Q: What does the Boltzmann equation for a metal (r²SCAN, scaled by Ziman's formula, with PBEsol's spin-orbit correction) give for YTa2C3 (space group P-3m1) (spin-orbit: if heavy)?
A: The phonon-limited resistivity at 77 K from the Ziman formula (r2SCAN, including any spin-orbit correction) is 4.33 μΩ-cm.